DFT results

FeNbF6 (Fm-3m)
functional: LDA+U
N(E) within ~0.4 eV of EF: 0.585 states/eV per atom
spin polarisation of the electronic states near the Fermi level: -92.98 %
largest local spin magnetic moment μ_spin: 3.826 Bohr magnetons

a-Sb25Si7Se55.1Te12.9
functional: a learned potential
remark: the network and its density may be an artifact of the potential
mass density: 4.835 g/cm^3
number density: 31.516 atoms/nm³

NaAc4Co3O12 (Im-3)
functional: r2SCAN+U
O 2p orbital occupancy per atom: 4.8
centre of gravity of the occupied O 2p states with respect to the Fermi energy: -2.39 eV

BaSn2O3 (Pnna)
functional: r2SCAN meta-GGA
zz component of the Ba electric-field-gradient tensor in its principal axis system: 18.8 ×10²¹ V/m²
Ba-site field-gradient asymmetry parameter: 0.93
magnitude of e²qQ/h at the Ba site: 108 MHz
highest ν_NQR(Ba): 61.0 MHz
zz component of the Sn electric-field-gradient tensor in its principal axis system: -25.5 ×10²¹ V/m²
Sn-site field-gradient asymmetry parameter: 0.40

sinoite (disilicon dinitride oxide), H–C defect pair (H_i–C_N)
functional: r2SCAN meta-GGA
association energy (C_N′ + H_i• → (C_N–H_i)×, isolated defects minus complex): 2.79 eV

Zr2Co12P7 (P-6)
functional: r2SCAN meta-GGA
calculated band gap Eg: 0.0 eV

EuGdAl3O7 (P21)
functional: r2SCAN meta-GGA
calculated band gap Eg: 0.2 eV

B20 nickel monosilicide (P213)
functional: r2SCAN meta-GGA
interfacial work of adhesion to the α-alumina (0001) surface, computed with r2SCAN: 0.83 J/m^2
interfacial energy with sapphire(0001) (r2SCAN): 1.91 J/m^2
wetting ratio on sapphire(0001) (r2SCAN): 0.48

brannerite cadmium metavanadate, O-site Cl (Cl_O), 4i site at (0.33, 0, 0.87)
functional: r2SCAN with HSE06 band edges
remark: further charges may be stable
photoluminescence linewidth at 300 K for recombination of a valence-band hole with the defect in charge state 0: 0.47 eV

Tb3ONSe2 (C2/m), O vacancy (V_O)
functional: r2SCAN with HSE06 band edges
remark: further charges may be stable
number of unpaired spins in charge state +2: 0.00
number of unpaired spins in charge state +1: 1
number of unpaired spins in charge state 0: 0.00

defect chalcopyrite zinc aluminum telluride
functional: r2SCAN+rVV10
per-axis rms displacement of Zn atoms from equilibrium at 298 K: 0.123 Å
per-axis rms displacement of Al atoms from equilibrium at 298 K: 0.110 Å
per-axis rms displacement of Te atoms from equilibrium at 298 K: 0.108 Å

Zr3NbSn2C2 (P3m1)
functional: r2SCAN meta-GGA
Zr 4d PDOS at EF (states/eV/Zr atom): 0.56
Nb 4d PDOS at EF (states/eV/Nb atom): 1.30
Sn 5s PDOS at EF (states/eV/Sn atom): 0.026
Sn 5p PDOS at EF (states/eV/Sn atom): 0.25
C 2p PDOS at EF (states/eV/C atom): 0.068

CaPd2F8 (C2/m)
functional: r2SCAN meta-GGA
electron mass 2° off the c-axis: 1.1 m_0
electron effective mass m* along a direction tilted 2° from the reciprocal axis a*: 32 m_0

Sm3GaO6 (Cmc21)
functional: Boltzmann equation in r2SCAN
Wigner coherence term as a fraction of the total lattice thermal conductivity at 300 K (r2SCAN, Boltzmann transport): 6.80 %
κph anisotropy (most conductive over least conductive direction) at T = 300 K in r2SCAN: 1.49
lowest directional κL at 300 K (r2SCAN): 4.19 W/mK
mean relative phonon linewidth at 300 K (r2SCAN): 2.0 %
average κL at 300 K (BTE, r2SCAN): 5.12 W/mK

YbZr4S8 (R-3m)
functional: r2SCAN meta-GGA
width of the energy range where the principal components of Re ε differ in sign: 0.07 eV
mean imaginary dielectric constant ε₂ due to interband transitions at wavelengths of 800 to 2500 nm: 6.4

SrBiCuS3 (Pnma)
functional: r2SCAN meta-GGA
calculated band gap Eg: 1.3 eV

Mg5NiAu4 (P4/mmm)
functional: r2SCAN meta-GGA
optical dielectric constant (real part, 633 nm): -24
imaginary part of the relative permittivity at 633 nm: 17

Th2O(PO4)2 (Cmce), C on O's site, site 16g at 0.17 0.18 0.42
functional: r2SCAN with HSE06 band edges
remark: further charges may be stable
E(0/-) - E_VBM: 3.57 eV
E_CBM - E(0/-): 3.38 eV
E(-/2-) - E_VBM: 4.58 eV
E_CBM - E(-/2-): 2.38 eV

Sr2AlNbO6 (strontium aluminum niobate) (Fm-3m), O-site N (N_O), under the most favorable growth conditions for the defect
functional: r2SCAN with HSE06 band edges
defect formation energy at mid-gap: 1.48 eV

TiGeF6 (Cc), (110)-oriented surface
functional: r2SCAN meta-GGA
specific surface energy: 0.1 J/m^2

ScNi3C (Pm-3m)
functional: r2SCAN meta-GGA
zz component of the Sc electric-field-gradient tensor in its principal axis system: 0.00 ×10²¹ V/m²
zz component of the Ni electric-field-gradient tensor in its principal axis system: -1.78 ×10²¹ V/m²
Ni-site field-gradient asymmetry parameter: 0.00
magnitude of e²qQ/h at the Ni site: 6.98 MHz
highest ν_NQR(Ni): 3.49 MHz
zz component of the C electric-field-gradient tensor in its principal axis system: 0.00 ×10²¹ V/m²

Cu5CdBr12 (C2/m)
functional: r2SCAN+U+rVV10
total magnetic moment per atom: 0.0 Bohr magnetons per atom

V2Fe3Pt4 (C2/m)
functional: r2SCAN meta-GGA
μ_V: -1.67 Bohr magnetons

LiTlYBr5 (C2/c)
functional: r2SCAN+rVV10
zz component of the Li electric-field-gradient tensor in its principal axis system: 0.029 ×10²¹ V/m²
Li-site field-gradient asymmetry parameter: 0.96
magnitude of e²qQ/h at the Li site: 0.028 MHz
highest ν_NQR(Li): 0.016 MHz
zz component of the Tl electric-field-gradient tensor in its principal axis system: 13.6 ×10²¹ V/m²
Tl-site field-gradient asymmetry parameter: 0.57

LaB6(111) on a BaMg2As2(0001) substrate
functional: r2SCAN+rVV10 with HSE06 band edges
remark: this method failed a lab check: a barrier's change between two metals on one substrate
barrier height ΦBn: 0.550 eV
barrier height ΦBp: 1.02 eV

Pd2Au8In (C2/m)
functional: r2SCAN meta-GGA
optical dielectric constant (real part, 633 nm): -8.8
imaginary part of the relative permittivity at 633 nm: 12

SnS2 (tin disulfide) (Fd-3m)
functional: strained cells' levels (r2SCAN, without spin-orbit coupling)
hole deformation potential Ξh: 0.8 eV

Sr2Sn(Se4)(OH)6·6H2O (P-1)
functional: HSE06 + SOC
intrinsic Seebeck coefficient along the direction of highest electrical conductivity at 900 K: -825 μV/K
undoped Seebeck coefficient along the second-best conducting direction at 900 K: 60 μV/K
zero-doping Seebeck coefficient at 900 K in the third most conductive principal direction: 939 μV/K

Ta4Nb2C3P3 (C2/c)
functional: r2SCAN meta-GGA
minimum tantalum–carbon bond distance d_min: 2.21 Å
minimum niobium–carbon bond distance d_min: 2.24 Å
minimum tantalum–phosphorus bond distance d_min: 2.56 Å

CaCo(SeO4)2 (R-3)
functional: r2SCAN+U
electron band mass: 0.50 m_0

TiMnRhSi (F-43m)
functional: HSE06 hybrid DFT
high-frequency relative permittivity: 19.4
real part of the refractive index: 4.40
refractive index anisotropy (Δn): 0.000
sub-bandgap reflectance: 0.397
electronic polarizability: 10.3 Å³ per formula unit

HP-potassium triborate
functional: r2SCAN meta-GGA
V/N: 10 Å³ per atom